Computed values

Q: What does RPBE give for Cr3Si-type AlMo3?
A: The unit cell volume (Z = 2) is 124.3 Å³.

Q: What does DFT-r2SCAN give for ordered PbS0.5Te0.5 [R-3m, no. 166]?
A: The unit cell volume (hexagonal axes) is 366.3 Å³, the number of atoms in the cell is 12 and the volume per atom is 30.52 Å³.

Q: What does DFT-r2SCAN give for LaTiGe (lanthanum titanium germanide) [P4/nmm, no. 129]?
A: The unit-cell volume is 143.1 Å³ and the number of atoms in the cell is 6.

Q: What does rev-vdW-DF2 give for WMoTe4 (tungsten molybdenum telluride) [P-6m2, no. 187]?
A: The volume of the conventional unit cell is 152.4 Å³ and the number of formula units Z is 1.

Q: What does DFT-r2SCAN give for MoCuSi2 (molybdenum copper silicide) [P4/nmm, no. 129]?
A: The conventional cell volume (Z = 20) is 1042 Å³ and the volume per atom is 13.02 Å³.

Q: What does DFT-r2SCAN give for cobalt sulfarsenide [Pmn21, no. 31]?
A: The unit cell volume is 88.14 Å³ and the number of formula units Z is 2.

Task: estimate the r2SCAN+D3(BJ) result for C2H6N10S2 [P-1, no. 2].
Answer: conventional cell volume (20 atoms) 208.5 Å³

Q: What does DFT-r2SCAN give for K2TaNbO6 (potassium tantalum niobium oxide) [Fm-3m, no. 225]?
A: The unit cell volume is 509.4 Å³ and the number of formula units Z is 4.

Q: What does DFT-r2SCAN give for Ta2Nb2CrN5 (tantalum niobium chromium nitride) [I4mm, no. 107] (remark: not the ground state)?
A: The unit cell volume is 208.3 Å³ and the number of atoms in the cell is 20.

Q: What does DFT-PBEsol give for TiNbC2 (titanium niobium carbide) [P4/mmm, no. 123]?
A: The volume of the conventional unit cell is 41.99 Å³ and the number of formula units Z is 1.

Q: What does DFT-r2SCAN give for intermetallic Sr2Pt3Ga4Sn [P-4m2, no. 115]?
A: The conventional cell volume (10 atoms) is 206.8 Å³.

Q: What does PET-OMat-S (machine-learned potential) give for Ge4SnS3Te2 [I4mm]?
A: The cell volume is 513.5 Å³ and the number of formula units Z is 2.

Task: estimate the GAM result for PtPd6Ag [Fm-3m].
Answer: cell volume V (32 atoms) 521.0 Å³ and volume per atom 16.28 Å³

Task: estimate the DFT-r2SCAN result for intermetallic YAgAl [C2/m, no. 12].
Answer: unit cell volume (Z = 4) 258.4 Å³

Task: estimate the DFT-PBEsol result for Ba4MgAgSn4 [Cm].
Answer: volume of the conventional unit cell (Z = 2) 663.0 Å³ and volume per atom 33.15 Å³

Task: estimate the DFT-HSE06 result for C6MoSi4Ta [P3m1, no. 156].
Answer: cell volume (12 atoms) 135.9 Å³